Computed values

compound; space group; system; functional; remark; result
cubic YH2 (110)/monoclinic As2Te3 (001) junction; -; -; r²SCAN+rVV10; this method failed a lab check: work of separation; work of separation 1.67 J m⁻²
MoOs in contact with a-HfO2; -; -; r²SCAN with HSE06 band edges; "a learned potential made the glass; doubtful"; barrier height Φ_Bp 3.842 eV
BaPt2Ge2; Cmcm; -; r²SCAN; -; "EFG V_zz (Ba) -13.0 ×10²¹ V/m²; asymmetry parameter η of the Ba EFG tensor 0.70; unsigned quadrupole coupling constant (QCC) of Ba 74.4 MHz; max. NQR freq. (Ba) 40.1 MHz; EFG V_zz (Ge) 9.28 ×10²¹ V/m²; asymmetry parameter η of the Ge EFG tensor 0.11"
YScPd2Ga2; P-3m1; -; r²SCAN; -; "EFG V_zz (Pd) 13.1 ×10²¹ V/m²; asymmetry parameter η of the Pd EFG tensor 0.00; unsigned quadrupole coupling constant (QCC) of Pd 210 MHz; max. NQR freq. (Pd) 62.9 MHz; EFG V_zz (Ga) 13.5 ×10²¹ V/m²; asymmetry parameter η of the Ga EFG tensor 0.00"
PbCu2Ge2O7; Cmcm; -; r²SCAN+U; -; K_0 54 GPa
ScRh3; I4/mmm; -; r²SCAN; -; "imaginary dielectric function ε_2 (interband only) at 0.5 eV 96; imaginary dielectric function ε_2 (interband only) at 0.75 eV 105; imaginary dielectric function ε_2 (interband only) at 1 eV 63; imaginary dielectric function ε_2 (interband only) at 1.25 eV 54; imaginary dielectric function ε_2 (interband only) at 1.5 eV 39; imaginary dielectric function ε_2 (interband only) at 2 eV 27"
Cu2RuO4; P2/m; -; r²SCAN; -; magnetic moment per atom 0.00 Bohr magnetons per atom
BaSrO2; R-3m; mobile electrons; HSE06 + SOC; -; "thermopower S with 1e+18 carriers/cm³ at room temperature -517 μV/K; thermopower S with 1e+19 carriers/cm³ at room temperature -320 μV/K; thermopower S with 1e+20 carriers/cm³ at room temperature -141 μV/K; thermopower S with 1e+21 carriers/cm³ at room temperature -36 μV/K"